First-principles data

Crystal	Symmetry	Functional	Result
Y2BiNpO8	Cmmm	r2SCAN	principal EFG component Vzz at the Y site -6.05 ×10²¹ V/m²; (Vxx − Vyy)/Vzz at the Y site 0.73; principal EFG component Vzz at the Bi site -38.7 ×10²¹ V/m²; (Vxx − Vyy)/Vzz at the Bi site 0.22; magnitude of CQ(Bi) 395 MHz; highest ν_NQR(Bi) 65.6 MHz
tetragonal intermetallic HfTiPd₄Zn₂	P4/mmm, No. 123	r2SCAN	principal EFG component Vzz at the Hf site 0.12 ×10²¹ V/m²; (Vxx − Vyy)/Vzz at the Hf site 0.00; magnitude of CQ(Hf) 9.61 MHz; highest ν_NQR(Hf) 2.06 MHz; principal EFG component Vzz at the Ti site 0.29 ×10²¹ V/m²; (Vxx − Vyy)/Vzz at the Ti site 0.00
tetragonal intermetallic CaLa₂Al	P4/mmm, No. 123	r2SCAN	principal EFG component Vzz at the Al site -1.92 ×10²¹ V/m²; magnitude of CQ(Al) 6.79 MHz
tetragonal intermetallic La₂MgAg₃Sn₄	P-4m2, No. 115	r2SCAN	principal EFG component Vzz at the La site 6.09 ×10²¹ V/m²; (Vxx − Vyy)/Vzz at the La site 0.15; magnitude of CQ(La) 30.3 MHz; highest ν_NQR(La) 6.48 MHz; principal EFG component Vzz at the Mg site -0.76 ×10²¹ V/m²; (Vxx − Vyy)/Vzz at the Mg site 0.00
In5Ga2Sn2	C2/m	r2SCAN	principal EFG component Vzz at the Ga site 3.45 ×10²¹ V/m²; (Vxx − Vyy)/Vzz at the Ga site 0.11; magnitude of CQ(Ga) 14.3 MHz; highest ν_NQR(Ga) 7.15 MHz; principal EFG component Vzz at the Sn site 3.57 ×10²¹ V/m²; (Vxx − Vyy)/Vzz at the Sn site 0.24
monoclinic La₂PdRhO₆ (lanthanum palladium rhodium oxide)	C2/m, No. 12	r2SCAN	principal EFG component Vzz at the La site -14.8 ×10²¹ V/m²; (Vxx − Vyy)/Vzz at the La site 0.99; magnitude of CQ(La) 73.5 MHz; highest ν_NQR(La) 14.1 MHz; principal EFG component Vzz at the Rh site -16.2 ×10²¹ V/m²; (Vxx − Vyy)/Vzz at the Rh site 0.14
orthorhombic intermetallic CrAu₈In₂	Immm, No. 71	r2SCAN	principal EFG component Vzz at the Cr site -2.08 ×10²¹ V/m²; (Vxx − Vyy)/Vzz at the Cr site 0.42; magnitude of CQ(Cr) 7.53 MHz; highest ν_NQR(Cr) 3.87 MHz; principal EFG component Vzz at the In site -9.83 ×10²¹ V/m²; (Vxx − Vyy)/Vzz at the In site 0.68
tetragonal intermetallic Y₂Ir₃PtAl₄	P-4m2, No. 115	r2SCAN	principal EFG component Vzz at the Y site 3.52 ×10²¹ V/m²; (Vxx − Vyy)/Vzz at the Y site 0.27